HgSe₀.₅Te₀.₅ (space group P3₂21, #154), disordered solid solution / r2SCAN+rVV10 / energy of mixing: 10.3 meV atom⁻¹ / regular-solution interaction parameter: 0.082 eV per shared site / D_calc: 8.81 g/cm³ / departure of the cell volume from Vegard's law (positive if larger): 0.8 %